Sr2Au3Ga (Pmm2) / HSE06 / unit-cell volume (Z = 1) 154.3 Å³ / volume per atom 25.72 Å³
orthorhombic B5N3AsP (Amm2) / r2SCAN / unit-cell volume (20 atoms) 208.4 Å³
tetragonal Y3Cu2O6 (I4/mmm) / r2SCAN / unit-cell volume (Z = 2) 268.2 Å³
CdI2-type HfSe2 / LDA / unit-cell volume 69.74 Å³ / number of formula units Z 1
Li2MgSb (P4/mmm) / r2SCAN / unit-cell volume (Z = 1) 78.04 Å³
orthorhombic YTaN2O (Ima2) / MACE-MPA-0 (machine-learned potential) / unit-cell volume 254.5 Å³ / number of atoms in the cell 20
AsOF (Cc) / r²SCAN+rVV10 / unit-cell volume (Z = 4) 190.1 Å³ / volume per atom 15.84 Å³
tetragonal Mg3Ti4Al (P4/mmm) / r2SCAN / unit-cell volume (8 atoms) 144.0 Å³
BeSiP2 (Cmmm) / r2SCAN / unit-cell volume (16 atoms) 280.3 Å³ / volume per atom 17.52 Å³
rhombohedral ordered AgTa0.5Nb0.5O3 (R3) / MACE-MPA-0 (machine-learned potential) / unit-cell volume (hexagonal axes) 380.4 Å³ / number of atoms in the cell 30
monoclinic Mg16HfGe8Si7N32 (Cm) / r²SCANh / unit-cell volume (Z = 2) 1439 Å³
cubic Nd2MgTe4 (Fd-3m) / PBE / unit-cell volume 2122 Å³ / number of formula units Z 8 / volume per atom 37.89 Å³
tetragonal NaMnSb2 (P4/nmm) / PBEsol / unit-cell volume (8 atoms) 197.4 Å³
monoclinic Ca3Ga2As4 (C2/c) / r²SCAN+SOC / unit-cell volume (36 atoms) 873.8 Å³
Hg3ZnS4 (Amm2) / Stillinger-Weber (force field) / unit-cell volume 379.9 Å³ / number of formula units Z 2
monoclinic RhPtAg (P2/m) / r²SCAN+rVV10 / unit-cell volume 90.51 Å³ / number of formula units Z 2 / volume per atom 15.08 Å³
trigonal InGaSSe (P3m1) / PBE+D3(BJ) / unit-cell volume 406.0 Å³ / number of formula units Z 4
trigonal NbPt3SSe7 (P3m1) / LDA / unit-cell volume 241.4 Å³ / number of formula units Z 1
tetragonal Mo2B (I4/mcm) / r2SCAN / unit-cell volume (12 atoms) 145.7 Å³
U3Ir4Ge4 (Cm) / r2SCAN / unit-cell volume (Z = 4) 827.2 Å³
orthorhombic MgCdSe2 (Pna2_1) / r²SCAN+rVV10 / unit-cell volume 434.4 Å³ / number of formula units Z 4
orthorhombic TaWSi4 (Cmmm) / PBEsol / unit-cell volume 166.1 Å³ / number of atoms in the cell 12
hexagonal RhPb (P6/mmm) / PBE / unit-cell volume (Z = 3) 129.4 Å³ / volume per atom 21.57 Å³
hexagonal BaAuP (P6_3/mmc) / r²SCAN+rVV10 / unit-cell volume 152.1 Å³ / number of atoms in the cell 6 / volume per atom 25.35 Å³